First-principles data

PbFe5(HSO4)7(SO4)5 in P1 by r2SCAN+U+rVV10 => unit-cell volume 888.4 Å³, number of atoms in the cell 73
ZrAuAl$_5$ in #123 by r2SCAN-L => unit-cell volume (Z = 1) 124.0 Å³
SnGeSi8 in Cm by DFT (PBEsol) => unit-cell volume 429.7 Å³, number of formula units Z 2, volume per atom 21.48 Å³
Al2PAs in Pmc21 by PET-OMat-S (machine-learned potential) => unit-cell volume 177.2 Å³, number of formula units Z 2, volume per atom 22.15 Å³
Hf2NbN3 in R3m by r2SCAN meta-GGA => unit-cell volume (hexagonal axes) 203.2 Å³, number of atoms in the cell 18
BiZnO$_2$I in #99 by r2SCAN+rVV10 => unit-cell volume 101.6 Å³, number of formula units Z 1, volume per atom 20.32 Å³
Ca16YCu31O64 in P-1 by r2SCAN+U => unit-cell volume (Z = 1) 1240 Å³
monoclinic InGaAl₂Se₆ in Pm by DFT (PBEsol) => unit-cell volume 258.3 Å³, number of formula units Z 1, volume per atom 25.83 Å³
K$_8$Ni$_2$Mo$_3$O$_{16}$ in #5 by r2SCAN+U => unit-cell volume (58 atoms) 1122 Å³
aluminum arsenide (AlAs) by DFT (PBE) => unit-cell volume (Z = 4) 188.4 Å³, volume per atom 23.54 Å³
Cd$_3$SSe$_2$ in #71 by DFT (PBE) => unit-cell volume 271.8 Å³, number of atoms in the cell 12
V3WRu2 in P4/mmm by DFT-LDA => unit-cell volume (Z = 1) 79.41 Å³
Zn$_2$SnSiO$_6$ in #146 by DFT (PBEsol) => unit-cell volume (hexagonal axes) 294.9 Å³, number of formula units Z 3, volume per atom 9.831 Å³
LaGa$_2$Al$_2$ in #139 by r2SCAN meta-GGA => unit-cell volume (10 atoms) 202.7 Å³
Mn2VTe5 in C2/c by r2SCAN+rVV10 => unit-cell volume 825.0 Å³, number of atoms in the cell 32
In3GaTe2Se2 in P3m1 by SevenNet-0+D3(BJ) (machine-learned potential) => unit-cell volume 249.1 Å³, number of formula units Z 1, volume per atom 31.14 Å³
LuCu$_2$O$_4$ in #15 by r2SCAN meta-GGA => unit-cell volume 294.3 Å³, number of atoms in the cell 28
K2NaTaNb2O9 in Pm by MACE-MPA-0+D3(BJ) (machine-learned potential) => unit-cell volume (Z = 1) 195.3 Å³, volume per atom 13.02 Å³
Ru$_3$GaGe$_2$ in #191 by DFT (PBEsol) => unit-cell volume (6 atoms) 98.24 Å³, volume per atom 16.37 Å³
Zn$_2$AlTaN$_4$ in #121 by HSE06 hybrid DFT => unit-cell volume (Z = 2) 191.7 Å³, volume per atom 11.98 Å³
CsTiBr$_3$ in #194 by PET-OMat-S (machine-learned potential) => unit-cell volume 334.1 Å³, number of atoms in the cell 10
RbAsF$_4$ in #15 by r2SCAN meta-GGA => unit-cell volume (24 atoms) 423.8 Å³
molybdenum disilicide (MoSi$_2$) in #123 by r2SCAN meta-GGA => unit-cell volume 47.41 Å³, number of formula units Z 1
monoclinic yttrium borate by r2SCAN meta-GGA => unit-cell volume 654.0 Å³, number of atoms in the cell 60